DFT results

Mg₁₈Ti₆O₂₃ (Pmmm, no. 47); DD-RSH-CAM; calculated excess of the least direct gap over the band gap by DD-RSH-CAM 0.18 eV